Computed values

We ran r2SCAN+rVV10 shifted to the HSE06 gap on In₃PbK₃Br₈ (R3̄m) and found that its E_onset (direct absorption, α = 1/μm) is 3.69 eV, its calculated absorption threshold measured from the band-gap energy is 0.36 eV, its E_onset (direct absorption, α = 10/μm) is 4.15 eV, its direct-transition absorption coefficient α(589 nm) is 0.00 per μm and its maximum theoretical PV efficiency for a 0.5-micrometer-thick absorber (direct absorption only) is 0.8 %.
We ran r2SCAN+U+rVV10 on α-sodium ferrite and found that its ρ is 4.38 g/cm^3 and its energy above the convex hull of competing phases is -72 meV atom⁻¹. As measured, NaFeO2 (phase not stated) has a density of 4.05 g/cm³.
When SnSc₂S (R3m) is calculated with r²SCAN, the S 3p orbital occupancy per atom is 4.7 and the centre of gravity of the occupied S 3p states with respect to the Fermi energy is -5.54 eV.
We ran HSE06 on potassium tetrafluoroferrate(III) (Cmcm) and found that its calculated smallest direct band-gap energy E_g,dir is 4.94 eV.
When calcite-type manganese carbonate (101̄1) (terminated by a half layer of MnO₂, with CO beneath, from the bulk band edges) is calculated with r2SCAN+U, the surface electron affinity χ is 1.69 eV.
When hexagonal gallium phosphide is calculated with r²SCAN, the ω_LO,max is 396 cm^-1. In the lab, GaP (zincblende, F-43m) shows a zone-centre LO phonon of 402 cm⁻¹ (single crystal, 20 K, Raman scattering).
When the point defect N(O) in orthorhombic TiY₂O₅ (on the 4c site with fractional coordinates (0.27, 0.25, 0.38)) is calculated with r2SCAN with HSE06 band edges (remark: further charges may be stable), the spectral width of the emission at room temperature (e⁻ capture, initial q = 0) is 0.73 eV.
When AgPuO₅P (C2/c) is calculated with r²SCAN, the E above hull is 35 meV atom⁻¹, the cohesive energy is 5.39 eV atom⁻¹, the ρ is 6.41 g/cm^3 and the formation energy with SOC is -2.439 eV atom⁻¹.
We ran r2SCAN+rVV10 on arsenic trioxide (P2₁) and found that its electron m* at 9° relative to [101̄] is 0.55 m_e, its electron m* at 4° relative to [101] is 1.1 m_e and its electron effective mass along b is 2.4 m_e.
When BaTaSbO6 (P-31c) (at 300 K) is calculated with r²SCAN, the median heat-carrier speed in the least thermally conductive direction is 1.6 km/s and the median heat-carrier lifetime in the least thermally conductive direction is 13 ps.
We ran r2SCAN+rVV10 shifted to the HSE06 gap on SnLiRbO₂ (C2/m) and found that its n(589 nm, E ⊥ ab) is 1.94, its real part of the refractive index for E ∥ a at 589 nm is 2.04 and its refractive index n along [010] at λ = 589 nm is 2.21.
We ran r2SCAN+U on Co₂MgPbF₈ (P2/m) and found that its hole effective mass at 13° from the a axis is 1.9 m_e, its effective mass of holes at 13° to the ab-plane normal is 2.1 m_e and its m_h* along b is 3.9 m_e.
When Al₂Pd₉Fe (P4/mmm) is calculated with r²SCAN, the 3d-projected local density of states at the Fermi level per eV per iron atom is 0.46, the 4d-projected local density of states at the Fermi level per eV per palladium atom is 0.68 and the 3p-projected local density of states at the Fermi level per eV per aluminum atom is 0.13.
When InMgScCa (F4̄3m) is calculated with r²SCAN, the ε′(633 nm) is -3.1 and the imaginary part of the relative permittivity at 633 nm is 14.
We ran r2SCAN+rVV10 on Pd₃Ag₂Te₈ (C2/m) and found that its Fermi-level DOS including spin-orbit effects is 0.45 per eV per atom.
We ran r²SCAN on Fe₅V₃ (Im3̄m) and found that its ħω_p (intraband, unscreened) is 4.65 eV, its lowest-energy plasmon is 7.11 eV, its solar absorptance of an opaque sample is 41 %, its T_lum (film thickness 10 nm) is 21 % and its average interband dielectric loss factor ε″ over the 800–2500 nm band is 37.
When BiInCu₂Ni₂ (P6̄m2) is calculated with GGA-PBEsol, the DOS within ~0.2 eV of E_F is 0.303 states/eV per atom.
When TaBSe (R-3m) is calculated with r2SCAN+rVV10, the shear elastic modulus is 53 GPa and the Young's modulus is 130 GPa.
When SrPdZn (P63/mmc) is calculated with r²SCAN, the 4d-projected local density of states at the Fermi level per eV per strontium atom is 0.43, the 4d-projected local density of states at the Fermi level per eV per palladium atom is 0.12 and the 3d-projected local density of states at the Fermi level per eV per zinc atom is 0.006.
We ran r²SCAN on Zn₄Au₂Ag₃ (C2/m) and found that its average Bader volume per Ag atom is 16.8 Å3, its average Bader volume per Au atom is 20.8 Å3 and its average Bader volume per Zn atom is 12.4 Å3.
We ran r2SCAN and r2SCAN+rVV10 on 4H-tin diselenide (P6₃mc) and found that its largest component of the Pockels tensor is 3.14 pm/V, its maximum electro-optic figure of merit n³r is 83.3 pm/V and its max. EO figure of merit n³r/ε_r (ε_r parallel to the field) is 7.91 pm/V.
When the point defect Sc(Cu) in Cu₃AsS₄ (P4̄3m) (1-in-12 replacement) is calculated with PET-OMat-S (machine-learned potential), the substitutional energy is -2.85 eV.
When PuPbKCl₆ (P4₂nm) is calculated with r2SCAN+rVV10, the atomic volume is 33.0 Å^3/atom.
We ran r²SCAN on TaLi₂O₃ (Immm) and found that its O a-axis RMS displacement at 298 K is 0.070 Å, its O rms displacement from equilibrium along b, ⟨u_b²⟩^(1/2), at 298 K is 0.068 Å and its root-mean-square displacement of oxygen along the c axis at 298 K is 0.086 Å.
When Al₂Nb₃ZrC₂ (P3m1) is calculated with r²SCAN, the atomic volume is 15.2 Å^3/atom.
When SnRh₆Sc₅ (Cmmm) is calculated with r²SCAN, the ħω_p (intraband, unscreened) is 3.54 eV, the lowest principal unscreened plasma frequency is 3.00 eV, the lowest-energy plasmon is 11.69 eV, the localized surface plasmon resonance quality factor −ε_1/ε_2 at 633 nm is 0.16, the solar absorptance of an opaque sample is 46 % and the T_lum (film thickness 10 nm) is 39 %.
When SnIn₄Mg (C2/c) is calculated with r²SCAN, the 5s-projected local density of states at the Fermi level per eV per indium atom is 0.11, the 5p-projected local density of states at the Fermi level per eV per indium atom is 0.32, the 5s-projected local density of states at the Fermi level per eV per tin atom is 0.095 and the 5p-projected local density of states at the Fermi level per eV per tin atom is 0.43.
We ran r2SCAN+U on Co₂CaF₆ (P3̄1m) and found that its E above hull is 26 meV atom⁻¹ and its ρ is 3.83 g/cm^3.
We ran HSE06 on In7RhGeO8 (F-43m) and found that its calculated smallest direct band-gap energy E_g,dir is 1.74 eV and its calculated band gap including spin-orbit coupling is 1.66 eV.
When CuAg₃S₂ (I4₁/a) is calculated with r2SCAN + SOC (remark: The undoped crystal's own electrons and holes change the coefficient by 10 μV/K or more up to 10¹⁸ per cm³ at 900 K, and the second set's often at heavier doping and lower temperature too. Those values hang on the gap, and on giving electrons and holes the same relaxation time. r2SCAN usually makes a gap too narrow. HSE06 gives these bands a gap of 1.94 eV), the undoped electrical conductivity over relaxation time along the a axis at 900 K is 0.0051 ×10¹⁸ per Ω m s and the σ_c/τ (undoped, 900 K) is 0.0048 ×10¹⁸ per Ω m s.
We ran r²SCAN on Rb2AmO4 (I4/mmm) and found that its effective mass of electrons is 4.20 m_e.
We ran r2SCAN+rVV10 on SnNaK₂As₂ (Ibam) and found that its plasma energy is 2.11 eV, its root mean square (RMS) electron velocity on the Fermi surface is 4.48 ×10⁵ m/s, its ρ_0 × λ is 50.4 ×10⁻¹⁶ Ω m², its plasma frequency along the direction where it is lowest is 0.90 eV, its highest plasma frequency ω_p in any direction is 2.97 eV and its resistivity–mean free path product along the best axis is 26.1 ×10⁻¹⁶ Ω m².